With PBEsol, harmonic, we obtain for SrAg2Ge2 (I4/mmm) a vibrational entropy at 298 K (PBEsol) of 207.0 J/(mol K), a lowest phonon frequency at cell-doubling q-points (PBEsol, negative if imaginary) of 51 cm-1, a GGA-PBEsol frequency of the top Gamma-point phonon excluding the LO shift of 227 cm-1, a centroid of the PBEsol phonon density of states of 120 cm-1, a ZPE (PBEsol) of 22.3 meV/atom and an ω_upper/ω_lower for the first phonon band gap (PBEsol, 1 if none) of 1.14.

With PBEsol, harmonic, we obtain for Au2NdSi2 (No. 139) a vibrational entropy at 298 K (PBEsol) of 186.0 J/(mol K), a lowest phonon frequency at cell-doubling q-points (PBEsol, negative if imaginary) of 52 cm-1, a GGA-PBEsol frequency of the top Gamma-point phonon excluding the LO shift of 445 cm-1, a centroid of the PBEsol phonon density of states of 166 cm-1, a ZPE (PBEsol) of 30.9 meV/atom and an ω_upper/ω_lower for the first phonon band gap (PBEsol, 1 if none) of 1.73.

With PBEsol, harmonic, we obtain for Al2Ge2Tb (No. 164) a vibrational entropy at 298 K (PBEsol) of 161.0 J/(mol K), a lowest phonon frequency at cell-doubling q-points (PBEsol, negative if imaginary) of 57 cm-1, a GGA-PBEsol frequency of the top Gamma-point phonon excluding the LO shift of 304 cm-1, a centroid of the PBEsol phonon density of states of 185 cm-1, a ZPE (PBEsol) of 34.4 meV/atom and an ω_upper/ω_lower for the first phonon band gap (PBEsol, 1 if none) of 1.25.

With PBEsol, harmonic, we obtain for elpasolite CLYC (Cs2LiYCl6) (No. 225) a vibrational entropy at 298 K (PBEsol) of 428 J/(mol K), a lowest phonon frequency at cell-doubling q-points (PBEsol, negative if imaginary) of 35 cm-1, a GGA-PBEsol frequency of the top Gamma-point phonon excluding the LO shift of 281 cm-1, a centroid of the PBEsol phonon density of states of 127 cm-1, a ZPE (PBEsol) of 23.7 meV/atom and an ω_upper/ω_lower for the first phonon band gap (PBEsol, 1 if none) of 1.08.